Zn2TeO3F2 [Pnma, orthorhombic] by DFT (r2SCAN) -> Zn rms displacement from equilibrium along a, ⟨u_a²⟩^(1/2), at 298 K 0.087 angstrom, RMS atomic displacement (Zn, b axis, 298 K) 0.082 angstrom, Zn c-axis RMS displacement at 298 K 0.085 angstrom, Te rms displacement from equilibrium along a, ⟨u_a²⟩^(1/2), at 298 K 0.075 angstrom, RMS atomic displacement (Te, b axis, 298 K) 0.073 angstrom, Te c-axis RMS displacement at 298 K 0.079 angstrom